At the r²SCAN level, orthorhombic Sr₂AlSbS₅ [Cmc2₁] shows an energy above hull of 34 meV/atom, a cohesive energy of 4.28 eV/atom, a density of 3.69 g/cm³ and a formation energy with spin-orbit coupling of -1.551 eV/atom.
At the PET-OMat-S (machine-learned potential) level, Y$_{2}$InCu$_{3}$ [P4mm] shows a shear modulus (Hill average) of 30.66 GPa, a Young's modulus (Hill average) of 80.21 GPa, an elastic constant C11 of 96.20 GPa, an elastic constant C12 of 48.98 GPa, an elastic constant C13 of 57.78 GPa and an elastic constant C33 of 108.5 GPa.